Simulation summary

formula, space group, case, method, result
MnRhAs2, Pmc21, -, r2SCAN meta-GGA, volume scaling exponent of the magnetic moment 1.22; bulk modulus B 91.8 GPa
tetragonal AlTi8C4, I4/m, -, r2SCAN meta-GGA, mean atoms-in-molecules (AIM) charge on Ti 1.30 e; mean atoms-in-molecules (AIM) charge on Al -1.36 e; mean atoms-in-molecules (AIM) charge on C -2.26 e
LuIrF6, R-3, -, r2SCAN meta-GGA, elastic constant C33 58.72 GPa; elastic constant C44 36.29 GPa; VRH Poisson's ratio 0.132; isotropic aggregate VP 2.489 km/s; isotropic aggregate VS 1.621 km/s; Debye temperature from elastic constants 216.9 K
hexagonal Mo2K3O6F3, P6_3/mmc, -, r2SCAN shifted to the HSE06 gap, direct absorption onset at α = 1 μm⁻¹ 5.74 eV; computed energy difference ΔE (absorption onset minus band gap) 0.40 eV; direct absorption onset at α = 10 μm⁻¹ 5.80 eV; α at 589 nm (direct transitions only) 0.00 per μm; photovoltaic efficiency limit of a 0.5 μm film from direct optical transitions 0.0 %
orthorhombic ordered Sr0.25Ca0.75Te, Cmmm, "Nd_Ca center, site 2b at 0.5 0 0, in the growth that favours it most", r2SCAN+rVV10 with HSE06 band edges, E_form (EF at midgap) -0.48 eV
orthorhombic IrCo3, Imm2, -, DFT (PBEsol), electronic mean free path λ at T = 300 K weighted by contribution to the current 6.1 nm; spin polarisation of the current towards the majority spin 10 %
tetragonal In4AgNi, P4/mmm, -, PET-OMat-S (machine-learned potential), ΔEf -0.08 eV per atom
SrCa2Pd6Pt3, R-3m, -, r2SCAN meta-GGA, bare conduction-electron plasma energy Ep 3.04 eV; lowest bare plasma energy over all polarisations 2.79 eV; lowest volume plasmon energy Ep 8.76 eV; quasi-static Q_LSPR (−ε1/ε2) at 633 nm 0.37; solar absorptance αs (opaque) 38 %; daylight transmission at 10 nm thickness 25 %